r2SCAN+rVV10 with HSE06 band edges gives the orthorhombic LaYO3(100)/tetragonal MnF2(100) heterointerface a valence offset (film less substrate) of -1.07 eV and a conduction offset (film less substrate) of 0.47 eV.